Calculated properties

Compound; Symmetry; Theory; Remark; Result
TiWAlC; P-3m1; HSE; -; cell volume V (Z = 2) 106.5 Å³
PdPS (palladium phosphide sulfide); C2/c; HSEsol; -; "cell volume V 435.6 Å³; number of atoms in the cell 24; volume per atom 18.15 Å³"
Sn3PoSe8; R-3m; r2SCAN+rVV10; -; "cell volume V (hexagonal axes) 990.0 Å³; number of formula units Z 3; volume per atom 27.50 Å³"
Rb2SrSe2O8; R-3m; r2SCAN0+SOC; -; "cell volume V (hexagonal axes) 622.4 Å³; number of formula units Z 3"
Zn3As2 (zinc arsenide); P42/nmc; revTPSS; -; "cell volume V (Z = 8) 796.4 Å³; volume per atom 19.91 Å³"
SiC3; Cm; Tersoff (force field); -; "cell volume V 142.2 Å³; number of formula units Z 4"
B1 indium arsenide; -; GGA-PBEsol; -; "cell volume V 180.4 Å³; number of atoms in the cell 8"
VWNbRu; F-43m; GGA-PBEsol; -; cell volume V (16 atoms) 236.5 Å³
α-beryllium sulfate; -; HSEsol; -; cell volume V (Z = 2) 140.3 Å³
Ca2NBr (calcium nitride bromide); R-3m; r²SCAN; -; "cell volume V (hexagonal axes, 12 atoms) 244.9 Å³; volume per atom 20.41 Å³"
Sr2YCo2GaO7; Ima2; r2SCAN+U; -; cell volume V (52 atoms) 693.7 Å³
KLi5H4At2; C222; GGA-PBEsol; -; "cell volume V 402.5 Å³; number of formula units Z 2"
ThPt2Si2; Fmmm; MS0; -; cell volume V (Z = 4) 350.2 Å³
Ag2O (silver oxide); Fm-3m; PET-OMAD-S (machine-learned potential); -; "cell volume V 178.9 Å³; number of atoms in the cell 12"
LuZn2Al; Fm-3m; GGA-PBE; -; cell volume V (16 atoms) 285.3 Å³
MnPtTe2; Pmma; PET-OMat-S (machine-learned potential); -; cell volume V (8 atoms) 176.7 Å³
VNi3Se4; Ima2; PET-OMat-S (machine-learned potential); -; "cell volume V (32 atoms) 615.7 Å³; volume per atom 19.24 Å³"
Ti3Mo; P4/nmm; r2SCAN+SOC; -; cell volume V (8 atoms) 133.3 Å³
CdTe (cadmium telluride); -; revPBE+D3(BJ); -; "cell volume V 277.1 Å³; number of formula units Z 4"
Ge2Te2SSe; Cm; HSE06+D3(BJ); -; "cell volume V 356.4 Å³; number of atoms in the cell 12"
KO3At; R3c; r²SCAN; -; "cell volume V (hexagonal axes) 501.8 Å³; number of atoms in the cell 30; volume per atom 16.73 Å³"
La2AlSi2; Immm; PET-OMat-S (machine-learned potential); -; "cell volume V 233.6 Å³; number of formula units Z 2"
Sb4AlN5; I-4m2; LDA; -; "cell volume V 317.2 Å³; number of atoms in the cell 20"
Bi3AlO6; Imm2; SevenNet-0 (machine-learned potential); -; cell volume V (20 atoms) 296.7 Å³
CaRh3Ge6; Cmcm; r²SCAN; -; "cell volume V (40 atoms) 726.8 Å³; volume per atom 18.17 Å³"
Y2Cu6Be9Al2; R-3m; GGA-PBE; -; "cell volume V (hexagonal axes, 57 atoms) 692.0 Å³; volume per atom 12.14 Å³"
Be2Zn3S2Se3; R3m; r²SCAN; -; "cell volume V (hexagonal axes) 579.1 Å³; number of formula units Z 3"
Na5InS4; P21/m; PET-MAD-S 1.6 (machine-learned potential); -; cell volume V (Z = 2) 463.1 Å³
D0a NbNi3; -; PET-OMATPES (a learned potential that was trained on r2SCAN), at its own relaxed structure and not DFT's; -; "cell volume V 97.12 Å³; number of atoms in the cell 8"
Bi2Ge2S5; P-3m1; r2SCAN+rVV10; -; cell volume V (Z = 1) 208.9 Å³
MnFeS2; P-4m2; rVV10; doubtful; "cell volume V 71.95 Å³; number of formula units Z 1"
KCu4AsS4; P21; PBE+D3; -; "cell volume V 373.6 Å³; number of formula units Z 2"